## ZrTiSb2 [P21]
r²SCAN results
unscreened free-carrier plasma energy ħω_p: 3.48 eV
energy of the lowest plasmon mode: 17.36 eV
solar absorptance of an opaque sample: 50 %
T_lum (film thickness 10 nm): 26 %
spectral width of the hyperbolic regime: 0.00 eV
avg. Im ε_inter for λ from 800 to 2500 nm: 22

## Cu₂ZnSi₀.₆₂₅Sn₀.₃₇₅S₄ [Pmn2₁], random alloy
HSE results
separation between the VBM and the conduction-band edge close to wave vector (0, 0, 0.4): 2.33 eV

## Ba3In2Sb4 [C2/m]
r2SCAN+rVV10 results
Drude plasma energy ħΩ_p: 0.98 eV
RMS Fermi velocity: 3.41 ×10⁵ m/s
ρ·λ: 188 ×10⁻¹⁶ Ω m²
lowest Drude plasma frequency: 0.37 eV
ħω_p (max): 1.53 eV
best-axis ρλ: 83.5 ×10⁻¹⁶ Ω m²

## tetragonal Zr₂SbO₂ [I4/mmm]
r²SCAN results
formation energy from the elements: -2.50 eV per atom

## orthorhombic BaAuGe₂ (barium gold germanide) [Cmcm]
r²SCAN results
atomic volume: 24.8 Å³/atom

## triclinic Ta-Nb compound Ta₄Nb₇ [P-1], at a pressure of 9 GPa
r²SCAN results
atomic volume: 17.3 Å³/atom

## KCl(100)/Bi₁₂GeO₂₀(100) heterostructure
r2SCAN+rVV10 with HSE06 band edges results
valence band lineup (film measured from the substrate): -1.07 eV
conduction band lineup (film measured from the substrate): 2.16 eV

## cubic Ra₂HgSeO₆ [Fm-3m]
GGA-PBEsol results
Poisson's ratio νH in the Hill approximation: 0.404

## cubic Ni₆Zn₂B (nickel zinc boride) [Fm-3m]
r²SCAN results
real part of the dielectric function at 633 nm: -10
imaginary permittivity ε″ at 633 nm: 18

## trigonal zirconium(IV) selenide [P-3m1], temperature: 300
derived from AMSET without the carriers' screening of phonons (r2SCAN's bands fitted to HSE06's, with spin-orbit coupling), and from the phonons' Boltzmann equation (r2SCAN+rVV10) results
maximum n-type thermoelectric figure of merit at 600 K (κL scaled from 300 K): 0.24

## tetragonal Y₂Nb₃Si₄ (yttrium niobium silicide) [P4₁2₁2]
r²SCAN results
Drude plasma energy ħΩ_p: 1.75 eV
RMS Fermi velocity: 2.44 ×10⁵ m/s
ρ·λ: 42.3 ×10⁻¹⁶ Ω m²
lowest Drude plasma frequency: 1.30 eV
ħω_p (max): 1.94 eV
best-axis ρλ: 36.5 ×10⁻¹⁶ Ω m²

## HoRh(111)/RuAl₂(001) interface
r2SCAN+rVV10 results
shortest distance across the interface: 2.44 Å
interface dipole: -0.76 eV